We ran r²SCAN+rVV10 on Sr$_2$NiCu$_3$Ga$_2$ in R3m, no. 160 (wavelength: 633, thickness: 10) and found that its minimum plasma energy over polarizations is 2.06 eV, its principal plasma energy ratio ħω_p,mid/ħω_p,max is 1, its R(633 nm) is 62 %, its plasmonic quality factor −ε$_1$/ε$_2$ at 633 nm is 0.81, its CIE L* is 79 and its redness (a*) is 3.

We ran r²SCAN, averaged at 300 K on BaCu$_2$SnS$_4$ in P3$_1$21, no. 152 and found that its average hole effective mass is 1.19 m_e.